{"formula": "tetragonal BaSnN2", "sg": "I-42d", "xc": "PET-OMat-S (machine-learned potential)", "atomic volume [Å3/atom]": 19.3}
{"formula": "In(110) on top of VP(10-10), fit 2", "xc": "r2SCAN+rVV10", "work per unit area to separate the interface into two free surfaces [J m-2]": 1.31, "minimum interfacial distance [Å]": 2.59, "CPD [eV]": -0.734}
{"formula": "rhombohedral Ti3O2", "sg": "R-3c", "xc": "r2SCAN meta-GGA", "ρ_calc [g cm⁻³]": 5.25, "formation energy ΔEcp relative to the most competing phases [meV atom⁻¹]": 55, "E_coh [eV per atom]": 6.21, "DOS at EF [per eV per atom]": 0.25}
{"formula": "amorphous Se46Ge40In14", "xc": "r2SCAN+rVV10", "remark": "a learned potential made the glass", "density d [g cm⁻³]": 5.19}
{"formula": "trigonal MnIr3Al2", "sg": "P-3m1", "xc": "r2SCAN meta-GGA", "remark": "metallic, and in good metals electrons carry most of the heat", "Pugh's ratio B/G": 1.85, "longitudinal speed of sound [km s⁻¹]": 5.46, "vt [km s⁻¹]": 3.06, "mean sound speed [km s⁻¹]": 3.40, "ΘD [K]": 424, "lower limit of lattice thermal conductivity [W/mK]": 1.1}
{"formula": "ferberite (FeWO4)", "sg": "P2/c", "case": "start: r²SCAN", "xc": "G0W0 from r2SCAN", "Eg (G0W0/r2SCAN) [eV]": 1.15, "minimum direct quasiparticle gap within a single spin channel (G_0W_0, r²SCAN starting point) [eV]": 1.17, "splitting between majority- and minority-spin conduction band minima in r²SCAN-based G0W0 [eV]": 0.00, "spin splitting ΔE_VBM (G₀W₀/r²SCAN) [eV]": 0.00}
{"formula": "monoclinic Hf3TeBr7", "sg": "Cm", "xc": "r2SCAN+rVV10", "electric field gradient Vzz at Te [×10²¹ V/m²]": 6.10, "Te quadrupolar asymmetry parameter ηQ": 0.05}
{"formula": "trigonal LaSmO2Te", "sg": "P3m1", "xc": "HSE06 hybrid DFT", "remark": "4f levels left out", "theoretical Eg [eV]": 1.83}
{"formula": "ZnBH5", "sg": "C2/c", "xc": "HSE06+BSE", "electron–hole binding energy of the lowest direct excitonic state [eV]": 0.542, "refractive index at 589 nm including excitonic effects": 2.091}
{"formula": "monoclinic Sc6SnP2S3", "sg": "C2/m", "xc": "r2SCAN meta-GGA", "elastic stiffness C44 [GPa]": 81.3, "elastic stiffness C55 [GPa]": 51.8, "elastic stiffness C66 [GPa]": 49.8, "elastic stiffness C15 [GPa]": 13.6, "elastic stiffness C25 [GPa]": -7.6, "elastic stiffness C35 [GPa]": -8.5}
{"formula": "tetragonal SrCu2O4(101)", "sg": "I41/a", "case": "half a layer of Cu termination above Sr", "xc": "r2SCAN meta-GGA", "filled surface-state position with respect to the VB maximum [eV]": 0.65, "isotropic part of the surface stress tensor (positive for tension) [N/m]": 0.6}
{"formula": "tetragonal Ba2PdPt3In4", "sg": "P-4m2", "xc": "r2SCAN meta-GGA", "electronic density of states at the Fermi level N(EF) [per eV per atom]": 0.56}